r2SCAN+rVV10 gives TiNbS4 [P2/m] a density of states at the Fermi level of 0.38 per eV per atom.